Calculated properties

We ran r2SCAN meta-GGA on Y4AlGe4 (C2/m) and found that its imaginary dielectric function ε2 (interband only) at 3 eV is 14 and its imaginary dielectric function ε2 (interband only) at 5 eV is 9.5.

We ran r2SCAN meta-GGA on monoclinic Sr2AgZn2 intermetallic (#12) and found that its imaginary dielectric function ε2 (interband only) at 3 eV is 3.2 and its imaginary dielectric function ε2 (interband only) at 5 eV is 2.7.

When anti-Th3P4-type Nd4Sb3 is calculated with r2SCAN+rVV10, the imaginary dielectric function ε2 (interband only) at 3 eV is 11 and the imaginary dielectric function ε2 (interband only) at 5 eV is 9.9.

We ran r2SCAN meta-GGA on Na2MgPdH6 (P4/mmm) and found that its imaginary dielectric function ε2 (interband only) at 0.5 eV is 7.4, its imaginary dielectric function ε2 (interband only) at 0.75 eV is 3.1, its imaginary dielectric function ε2 (interband only) at 1 eV is 3.6, its imaginary dielectric function ε2 (interband only) at 1.25 eV is 3.7, its imaginary dielectric function ε2 (interband only) at 1.5 eV is 1.7 and its imaginary dielectric function ε2 (interband only) at 2 eV is 0.67.